r2SCAN+U predicts that the nickel protactinium oxide NiPa₂O₆ in Pnnm, No. 58 has a conduction-band effective mass along c of 34 m_0 and a m_e* along a of 40 m_0. r2SCAN meta-GGA predicts that the barium phosphide Ba₃P₁₄ in P2₁/c, No. 14 has an electron effective mass at 17° from the normal to the bc plane of 0.65 m_0, an effective mass m_n* for electrons 17° away from the c axis of 0.96 m_0 and an electron effective mass along b of 1.5 m_0.